{"formula": "CaGa2Sb2", "sg": "P63/mmc", "xc": "r2SCAN+rVV10", "E above hull [meV per atom]": 13, "E_coh per atom [eV per atom]": 3.32, "density of states at the Fermi level [per eV per atom]": 0.03, "γ_band [mJ/(mol K²)]": 0.40, "theoretical density [g/cm^3]": 5.11, "formation energy with SOC [eV per atom]": -0.543}
{"formula": "Pt₉CuSb₂ (platinum copper antimonide)", "sg": "P4/mmm, tetragonal", "xc": "r²SCAN", "E above hull [meV per atom]": 48, "E_coh per atom [eV per atom]": 5.19, "density of states at the Fermi level [per eV per atom]": 0.50, "γ_band [mJ/(mol K²)]": 14.2, "theoretical density [g/cm^3]": 17.97, "formation energy with SOC [eV per atom]": -0.143}
{"formula": "intermetallic MgPtCuAu", "sg": "Pmmm, orthorhombic", "xc": "r²SCAN", "E above hull [meV per atom]": 2, "E_coh per atom [eV per atom]": 4.17, "density of states at the Fermi level [per eV per atom]": 0.19, "γ_band [mJ/(mol K²)]": 1.76, "theoretical density [g/cm^3]": 13.37, "formation energy with SOC [eV per atom]": -0.488}
{"formula": "intermetallic Ca₅Ag₂Cd", "sg": "I4/mcm, tetragonal", "xc": "r²SCAN", "E above hull [meV per atom]": 0.0, "E_coh per atom [eV per atom]": 2.44, "density of states at the Fermi level [per eV per atom]": 0.67, "γ_band [mJ/(mol K²)]": 12.64, "theoretical density [g/cm^3]": 3.61}
{"formula": "Zr₃Al₃N (zirconium aluminum nitride)", "sg": "Fd3̄m, cubic", "xc": "r²SCAN", "E above hull [meV per atom]": 38, "E_coh per atom [eV per atom]": 5.60, "density of states at the Fermi level [per eV per atom]": 0.47, "γ_band [mJ/(mol K²)]": 7.77, "theoretical density [g/cm^3]": 5.31}
{"formula": "intermetallic Sr₄Ga₃Sn", "sg": "Pmm2, orthorhombic", "xc": "r²SCAN", "E above hull [meV per atom]": 60, "E_coh per atom [eV per atom]": 2.94, "density of states at the Fermi level [per eV per atom]": 0.59, "γ_band [mJ/(mol K²)]": 11.04, "theoretical density [g/cm^3]": 4.38, "formation energy with SOC [eV per atom]": -0.574}
{"formula": "Cu₂PdSi (copper palladium silicide)", "sg": "Cmcm, orthorhombic", "xc": "r²SCAN", "E above hull [meV per atom]": 74, "E_coh per atom [eV per atom]": 4.37, "density of states at the Fermi level [per eV per atom]": 0.26, "γ_band [mJ/(mol K²)]": 2.40, "theoretical density [g/cm^3]": 8.53}
{"formula": "intermetallic GdYAgIn", "sg": "F4̄3m, cubic", "xc": "r²SCAN", "E above hull [meV per atom]": 5, "E_coh per atom [eV per atom]": 3.81, "density of states at the Fermi level [per eV per atom]": 0.50, "γ_band [mJ/(mol K²)]": 4.68, "theoretical density [g/cm^3]": 7.55}
{"formula": "HfTa₂N (hafnium tantalum nitride)", "sg": "P4/nmm, tetragonal", "xc": "r²SCAN", "E above hull [meV per atom]": 54, "E_coh per atom [eV per atom]": 7.68, "density of states at the Fermi level [per eV per atom]": 0.58, "γ_band [mJ/(mol K²)]": 5.44, "theoretical density [g/cm^3]": 15.23, "formation energy with SOC [eV per atom]": -0.912}
{"formula": "TiNi₄Ge (titanium nickel germanide)", "sg": "C2/m, monoclinic", "xc": "r²SCAN", "E above hull [meV per atom]": 95, "E_coh per atom [eV per atom]": 4.87, "density of states at the Fermi level [per eV per atom]": 0.56, "γ_band [mJ/(mol K²)]": 7.92, "theoretical density [g/cm^3]": 8.44}
{"formula": "L21 TbAg₂In", "xc": "r²SCAN", "E above hull [meV per atom]": 0.0, "density of states at the Fermi level [per eV per atom]": 0.33, "γ_band [mJ/(mol K²)]": 3.08, "theoretical density [g/cm^3]": 9.68}
{"formula": "intermetallic Mg₁₆AgAl₁₂", "sg": "R3m, rhombohedral", "xc": "r²SCAN", "E above hull [meV per atom]": 18, "E_coh per atom [eV per atom]": 2.54, "density of states at the Fermi level [per eV per atom]": 0.30, "γ_band [mJ/(mol K²)]": 20.9, "theoretical density [g/cm^3]": 2.40}